SrCo2Ga2 [No. 129], (100)-oriented surface, 6.2 Å thin film
functional: PBEsol
magnetic moment per atom: 0.19 μ_B/atom

CuAlF5 [No. 71]
functional: r2SCAN
electron density-of-states effective mass: 11 m0
effective density of states in the conduction band at 300 K: 8.8e+20 per cm³
spacing of the two lowest conduction bands in the spin channel of the CBM: 4.71 eV
mh: 8.9 m0
hole density-of-states effective mass: 17 m0
effective valence band density of states (300 K): 1.7e+21 per cm³

Ga2AlPAs2 [Imm2], -3% biaxial strain in the (010) plane, other dimensions held
functional: GW (G0W0@PBEsol)
computed band gap: 1.54 eV

Zr3Ru3Si2Ge [No. 174]
functional: r2SCAN
DOS near EF (about ±0.4 eV): 0.452 states/eV per atom
relative energy taking the P-62m atomic ordering with 50% unlike-species pairs as zero: -55.54 meV atom⁻¹